Sc2Ni2Sn (space group Immm); r2SCAN; Sc-site V$_{zz}$: 1.34 ×10²¹ V/m²; electric field gradient asymmetry η at the scandium nucleus: 0.30; magnitude of C$_{Q}$(Sc): 7.14 MHz; max. NQR freq. (Sc): 1.52 MHz; Ni-site V$_{zz}$: 6.24 ×10²¹ V/m²; electric field gradient asymmetry η at the nickel nucleus: 0.61
triclinic C$_{38}$H$_{34}$N$_{6}$ (space group P-1); HSE06; calculated min. direct gap: 2.02 eV; calculated band gap with SOC: 2.00 eV
rhombohedral Rb$_{2}$PbZnCl$_{6}$ (space group R-3); r2SCAN shifted to the HSE06 gap+SOC; ordinary index n$_{o}$ at 589 nm (E ⊥ c): 1.94; index of refraction for c-polarized light (589 nm): 1.91
La2Ir3Al9 (space group Cmcm); r2SCAN; ε$_{2}$^inter(3 eV): 20; ε$_{2}$^inter(5 eV): 11
monoclinic Ir(HF$_{2}$)F$_{4}$ (space group C2/m); r2SCAN+rVV10; absolute value of the spin moment μ$_{S}$ at the Ir site (SOC included): 0.77 μB
Na2PtO3 (space group Fddd), holes; HSE06+SOC; thermoelectric power at 300 K and a carrier density of 1e+18 cm⁻³: 698 μV/K; thermoelectric power at 300 K and a carrier density of 1e+19 cm⁻³: 499 μV/K; thermoelectric power at 300 K and a carrier density of 1e+20 cm⁻³: 304 μV/K; thermoelectric power at 300 K and a carrier density of 1e+21 cm⁻³: 124 μV/K
K3ScSb2 (space group Ibam); r2SCAN+rVV10; effective mass of electrons along the crystallographic c axis: 1.3 m_0; electron mass parallel to the b-axis: 2.3 m_0; m$_{e}$*[100]: 5.6 m_0
rhombohedral Y$_{2}$RhIr$_{3}$ (space group R-3m); r2SCAN; reflectance at 450 nm: 64 %; reflectance at 550 nm: 64 %; reflectance at 633 nm: 68 %; reflectance at 650 nm: 68 %
triclinic Hf$_{2}$ON$_{2}$ (space group P1); r2SCAN; formation enthalpy: -2.40 eV/atom
chalcopyrite AgInSe$_{2}$ (space group I-42d), Sr at the Ag position, at the allowed chemical potentials that minimize its formation energy; r2SCAN+rVV10 with HSE06 band edges (remark: further charges may be stable); energy of formation for net charge +1 with the electron chemical potential at the VBM: 0.57 eV; energy of formation for net charge 0 with the electron chemical potential at the VBM: 1.49 eV
tetragonal SrAgSCl (space group P4/nmm), uniaxially strained by -2.4% along [001]; PBEsol; calculated E$_{g}$^dir: 1.250 eV
orthorhombic Ba$_{2}$Sr$_{3}$Zn$_{2}$ (space group Cmmm); r2SCAN; Ba-site V$_{zz}$: 1.32 ×10²¹ V/m²; electric field gradient asymmetry η at the barium nucleus: 0.95; magnitude of C$_{Q}$(Ba): 7.50 MHz; max. NQR freq. (Ba): 4.28 MHz; Zn-site V$_{zz}$: 0.72 ×10²¹ V/m²; electric field gradient asymmetry η at the zinc nucleus: 0.22
orthorhombic Sn$_{2}$Se$_{2}$S (space group Immm); r2SCAN+rVV10; CIELAB lightness L*: 71; a*: -1; colour coordinate b*: 2; colour coordinate C* (CIELAB): 2
LiAgSiF6 (space group P-31c); HSE06; calculated band gap: 5.40 eV
cubic InAl$_{3}$P$_{4}$ (space group P-43m), H interstitial; HSE06; transition level (-1/+1) above E$_{v}$: 1.41 eV; transition level (-1/+1) below E$_{c}$: 1.00 eV
rhombohedral Sb$_{2}$Te$_{2}$S (space group R-3m); r2SCAN+D4; bulk modulus: 29 GPa
K₂Cu₃US₅ (space group Cmcm, No. 63); r2SCAN; density of states at the Fermi level: 0.30 per eV per atom
Li4Ba3Sn8 (space group C2/m); r2SCAN; nearest-neighbour bond length d(Li–Sn): 2.78 Å; first-neighbor distance r(Sn–Sn): 2.90 Å; nearest-neighbour bond length d(Ba–Sn): 3.58 Å
monoclinic C$_{12}$H$_{8}$Ag$_{2}$N$_{8}$O$_{6}$ (space group C2/c); r2SCAN+rVV10; electron effective mass along an axis tilted 10 degrees from [101]: 1.5 m_0; electron effective mass along an axis tilted 6 degrees from [10−1]: 7.3 m_0
orthorhombic WCoB (space group Pnma); r2SCAN; magnetic moment per atom: 0.00 Bohr magnetons per atom
quadruple perovskite SrCu$_{3}$Ru$_{4}$O$_{12}$; r2SCAN; C$_{11}$: 418 GPa; C$_{12}$: 142 GPa; C$_{44}$: 82.7 GPa
monoclinic ScOF (space group P2$_{1}$/c), calculated at 600 K; r2SCAN; median phonon MFP for thermal transport: 3.3 nm; median v$_{g}$ of heat-carrying phonons: 3.2 km s⁻¹; median lifetime of the phonons responsible for heat conduction: 1.2 ps
orthorhombic AgAsSe$_{3}$ (space group P2$_{1}$2$_{1}$2$_{1}$); r2SCAN+rVV10; magnetic moment per atom: 0.00 Bohr magnetons per atom
orthorhombic Cd$_{2}$ZnS$_{3}$ (space group Imm2), Cd vacancy, at the allowed chemical potentials that minimize its formation energy; r2SCAN with HSE06 band edges (remark: further charges may be stable); defect formation energy E^f for a mid-gap Fermi level: 2.04 eV
orthorhombic Sr$_{2}$YCu$_{2}$NiO$_{7}$ (space group Ima2); r2SCAN+U; nearest-neighbour bond length d(Ni–O): 1.85 Å; nearest-neighbour bond length d(Cu–O): 1.92 Å; nearest-neighbour bond length d(Y–O): 2.36 Å; nearest-neighbour bond length d(Sr–O): 2.41 Å
cubic Ba$_{2}$RuZnO$_{6}$ (space group Fm-3m), +2% [111] uniaxial strain, lateral dimensions fixed; PBEsol (remark: not the ground state); lowest zone-center optical phonon frequency (negative if imaginary): 104.9 cm-1
monoclinic La$_{3}$NiPd$_{2}$ (space group P2$_{1}$/m); r2SCAN; ħω_p: 3.06 eV; square root of the mean-square Fermi velocity: 3.46 ×10⁵ m/s; interconnect figure of merit ρλ: 19.6 ×10⁻¹⁶ Ω m²; min. plasma freq.: 2.53 eV; ω$_{p}$,max: 3.73 eV; ρλ along the most favorable axis: 13.5 ×10⁻¹⁶ Ω m²
trigonal Ni$_{7}$Ge$_{2}$Si$_{2}$ (space group P3m1), under 9 GPa pressure; LDA; electronic density of states near the Fermi level (within about 0.4 eV): 0.487 states/eV per atom
trigonal SnP$_{2}$O$_{6}$F$_{2}$ (space group P-3), calculated at 600 K; r2SCAN+rVV10; κ$_{L}$,a: 3.2 W/m-K; κ$_{L}$ along b: 3.2 W/m-K
Ni3N (space group P6322), neutral Ni vacancy, 24-atom cell; PBEsol; electronic density of states near the Fermi level (within about 0.4 eV): 0.704 states/eV per atom
monoclinic AgCrHfS$_{4}$ (space group P2/m); r2SCAN; hole mass 12° off [101]: 0.27 m_0; hole mass 10° off [10−1]: 0.83 m_0; m$_{h}$* along b: 1.6 m_0
AgGaOS (space group P21/c); HSE06; calculated band gap: 1.92 eV